First-principles data

Q: What does r2SCAN+rVV10 with HSE06 band edges give for Pbam Ti9Se2(010) on R-3m KPrTe2(10-14) (remark: this method failed a lab check: a barrier's change between two metals on one substrate; 4f levels left out)?
A: The n-type SBH is 0.15 eV and the p-type SBH is 1.45 eV.

Task: estimate the r2SCAN+rVV10 with HSE06 band edges result for tetragonal NbP (101) on monoclinic B4C (010) (remark: this method failed a lab check: a barrier's change between two metals on one substrate).
Answer: n-type SBH 2.01 eV and p-type SBH 1.77 eV